First-principles data

1. ScSbO4 (Cmmm), -3% biaxial strain in the (010) plane: r²SCAN longest O bond length in the first coordination shell 2.175 Å, strain component in the direction normal to (010) 1.161 %
2. monoclinic PtGeSe₄ (C2/m), at 300 K: r2SCAN+rVV10 median group velocity of heat-carrying phonons along the direction of highest thermal conductivity 2.0 km/s, median lifetime of the phonons responsible for heat conduction along the easiest heat-flow direction 26 ps
3. tetragonal CaTiNbIr₂ (I-4m2): r²SCAN bulk modulus B 149 GPa
4. cubic CsXeF₇ (P2₁3): r²SCAN mean Bader charge on cesium atoms 0.96 e, mean Bader charge on xenon atoms 3.24 e, mean Bader charge on fluorine atoms -0.60 e